First-principles data

orthorhombic Sr2YCo2GaO7 [Ima2, orthorhombic] by r²SCAN+U -> field gradient Vzz (Co) 7.21 ×10²¹ V/m², field gradient's asymmetry (Co) 0.97, quadrupole coupling size (Co) 73.2 MHz, highest NQR line (Co) 14.1 MHz, field gradient Vzz (Ga) -8.15 ×10²¹ V/m², field gradient's asymmetry (Ga) 0.14
m-HfO2, complex of F replacing O and Mg replacing Hf (F_O–Mg_Hf) by r2SCAN meta-GGA -> metastable transition level above valence band (0/-1) 0.10 eV
hexagonal Y3Mg3Cu2Ag [P-62m, hexagonal] by r2SCAN meta-GGA -> wavelength (dip in reflectance) 420 nm, reflectance (dip in reflectance) 51 %
monoclinic CaPt2Ge2 [C2/m, monoclinic] by r2SCAN meta-GGA -> mean Bader charge (Ca) 1.45 e, mean Bader charge (Pt) -0.94 e, mean Bader charge (Ge) 0.22 e
SrHBr(001) covered by AuSn(10-11) by r²SCAN+rVV10 -> shortest distance across 3.13 Å, interface dipole 0.07 eV
monoclinic Mn(SeO4)2 [C2/m, monoclinic] by r²SCAN+rVV10 and HSE06 -> static dielectric constant 7.5
Mg3Ga2Se6 [R3] by r²SCAN and r²SCAN+rVV10 -> largest Pockels coefficient 2.59 pm/V, largest n3r 31.2 pm/V, largest n3r over the permittivity along the field 3.88 pm/V
HgMg2S2Te [P3m1], +0.5% uniaxial strain along [0001] by vdW-DF3-opt1 -> volume 26.7 Å³/atom
TaTi3Sb2P2 [P3m1] by r²SCAN+SOC -> density of states within about 0.2 eV of the Fermi level 0.392 states/eV per atom
monoclinic ZnH4C4O4 [C2/c, monoclinic] by r²SCAN shifted to the HSE06 gap -> refractive index at long wavelengths 1.58, electronic permittivity 2.50, refractive index at 589 nm 1.60, birefringence at long wavelengths 0.151, birefringence at 589 nm 0.158, Abbe number 59
MgPd2Ga [Cmcm] by PET-OMat-S (machine-learned potential) -> bulk modulus 115 GPa
spinel ZnFeCrO4 [Imma, orthorhombic] by HSE06 hybrid DFT -> magnetic moment 0.29 μB/atom
tetragonal KBa4F10 [I4/m, tetragonal] by r2SCAN meta-GGA -> magnetic moment 0.07 μB/atom
β-FeSe [P4/nmm, tetragonal] by r²SCAN+rVV10 -> distance to the next valence band of its spin 0.81 eV
cubic MnFeCo2 [Fm-3m, cubic], double counting: fixed, bands: r2scan, kelvin: 600, wavelength: 5000 by r²SCAN+DMFT at 600 K with a fixed double counting, paramagnetic, from the conductivity under 0.5 eV -> plasma energy of the conductivity under 0.5 eV by DMFT 4.71 eV
rhombohedral YCrF6 [R-3, rhombohedral], (0001) biaxial strain, ε_∥ = -4.5%, ε_⊥ = 0 by HLE17 -> magnetic moment 0.38 μB/atom